SrCu2Zn9 (space group I41/amd) / r2SCAN meta-GGA / volume of the conventional unit cell (Z = 4): 742.1 Å³
Be2ZnCdSe4 (space group Pc) / r2SCAN meta-GGA / cell volume V: 335.9 Å³ / number of formula units Z: 2 / volume per atom: 20.99 Å³
W₆AlGe (space group Pm-3) / DFT (PBEsol) / unit cell volume: 121.2 Å³ / number of formula units Z: 1 / volume per atom: 15.15 Å³
TiRuIrPt (space group Pmmm) / TPSS / unit cell volume (4 atoms): 57.59 Å³
MnFe7B4 (space group Cmm2) / PET-OMat-S (machine-learned potential) / unit-cell volume: 217.3 Å³ / number of atoms in the cell: 24 / volume per atom: 9.054 Å³
FeB-type TiSi (space group Pnma) / HSE06 hybrid DFT / volume of the conventional unit cell (Z = 4): 116.2 Å³
IrCS₄ (space group P2₁/c) / SevenNet-l3i5 (machine-learned potential) / unit cell volume (12 atoms): 226.1 Å³ / volume per atom: 18.85 Å³
CaCuAsN (space group P4/nmm) / BEEF-vdW / volume of the unit cell: 131.8 Å³ / number of atoms in the cell: 8